First-principles data

Task: estimate the PBEsol+DMFT at 600 K with a fixed double counting result for C36 TiCo$_2$ in P6$_3$/mmc.
Answer: magnetic ions' share of the states at the poorer edge of the gap by DMFT, taken as 0 if there is no gap or a wide band sets it 0.00 %

Q: What does PBEsol+DMFT at 600 K with a fixed double counting give for Ta$_3$AlC$_2$ MAX phase?
A: The magnetic ions' share of the states at the poorer edge of the gap by DMFT, taken as 0 if there is no gap or a wide band sets it is 0.00 %.

Q: What does r²SCAN+DMFT at 600 K give for BaCoN in Cmcm (double counting: following, bands: r2scan, kelvin: 600)?
A: The magnetic ions' share of the states at the poorer edge of the gap by DMFT, taken as 0 if there is no gap or a wide band sets it is 0.00 %.

Q: What does r²SCAN+DMFT at 600 K with a fixed double counting give for FeIr$_8$ in I4/mmm?
A: The magnetic ions' share of the states at the poorer edge of the gap by DMFT, taken as 0 if there is no gap or a wide band sets it is 0.00 %.

Q: What does r²SCAN+DMFT at 600 K with a fixed double counting give for Fe$_2$RuGe$_7$ in I4/mmm (double counting: fixed, bands: r2scan, kelvin: 600)?
A: The magnetic ions' share of the states at the poorer edge of the gap by DMFT, taken as 0 if there is no gap or a wide band sets it is 0.00 %.

Q: What does PBEsol+DMFT at 600 K with a fixed double counting give for Nb$_6$W$_5$Rh in Immm (double counting: fixed, kelvin: 600)?
A: The magnetic ions' share of the states at the poorer edge of the gap by DMFT, taken as 0 if there is no gap or a wide band sets it is 0.00 %.

Q: What does r²SCAN+DMFT at 600 K give for CuNi3O6 in Cmmm?
A: The magnetic ions' share of the states at the poorer edge of the gap by DMFT, taken as 0 if there is no gap or a wide band sets it is 0.00 %.

Q: What does PBEsol+DMFT at 600 K give for Li$_5$Fe$_3$O$_8$ in C222 (double counting: following, bands: pbesol, kelvin: 600)?
A: The magnetic ions' share of the states at the poorer edge of the gap by DMFT, taken as 0 if there is no gap or a wide band sets it is 3 %.

Task: estimate the PBEsol+DMFT at 600 K with a fixed double counting result for Sc3Co3GaGe2 in P-62m (double counting: fixed, kelvin: 600).
Answer: magnetic ions' share of the states at the poorer edge of the gap by DMFT, taken as 0 if there is no gap or a wide band sets it 0.00 %

Task: estimate the PBEsol+DMFT at 600 K with a fixed double counting result for Nb2Mn3Si in P63/mmc (double counting: fixed, bands: pbesol, kelvin: 600).
Answer: magnetic ions' share of the states at the poorer edge of the gap by DMFT, taken as 0 if there is no gap or a wide band sets it 0.00 %

Task: estimate the r²SCAN+DMFT at 600 K with a fixed double counting result for CoCu$_7$ in Fm-3m (double counting: fixed, bands: r2scan, kelvin: 600).
Answer: magnetic ions' share of the states at the poorer edge of the gap by DMFT, taken as 0 if there is no gap or a wide band sets it 0.00 %

Task: estimate the PBEsol+DMFT at 600 K with a fixed double counting result for Nb$_4$Fe$_5$Ge$_3$ in C2/m (double counting: fixed, bands: pbesol, kelvin: 600).
Answer: magnetic ions' share of the states at the poorer edge of the gap by DMFT, taken as 0 if there is no gap or a wide band sets it 0.00 %

Task: estimate the PBEsol+DMFT at 600 K with a fixed double counting result for LiCo$_2$Ni$_8$ in C2/m.
Answer: magnetic ions' share of the states at the poorer edge of the gap by DMFT, taken as 0 if there is no gap or a wide band sets it 0.00 % and mean lasting moment of the Co atoms by DMFT 1.12 μB

Q: What does r²SCAN+DMFT at 600 K give for manganese dioxide in I4/m (double counting: following, kelvin: 600)?
A: The magnetic ions' share of the states at the poorer edge of the gap by DMFT, taken as 0 if there is no gap or a wide band sets it is 56 %.

Task: estimate the r²SCAN+DMFT at 600 K with a fixed double counting result for MoRu4Ga3 in Im-3m (double counting: fixed, bands: r2scan, kelvin: 600).
Answer: magnetic ions' share of the states at the poorer edge of the gap by DMFT, taken as 0 if there is no gap or a wide band sets it 0.00 %

Task: estimate the PBEsol+DMFT at 600 K with a fixed double counting result for Ti$_2$MoFe$_6$ in I4$_1$/amd (double counting: fixed, bands: pbesol, kelvin: 600).
Answer: magnetic ions' share of the states at the poorer edge of the gap by DMFT, taken as 0 if there is no gap or a wide band sets it 0.00 %